{"compound": "Sr2NiIrO6", "space_group": "I4/m", "method": "r2SCAN", "cell volume [Å³]": 241.2, "number of atoms in the cell": 20}
{"compound": "LiPr2S2F3", "space_group": "Immm, orthorhombic", "method": "r2SCAN", "cell volume [Å³]": 261.4, "number of atoms in the cell": 16}
{"compound": "antipolar orthorhombic hafnia", "method": "r2SCAN", "cell volume [Å³]": 265.2, "number of formula units Z": 8, "volume per atom [Å³]": 11.05}
{"compound": "RbScO2", "space_group": "P63/mmc", "method": "MS0", "cell volume (Z = 2) [Å³]": 119.2}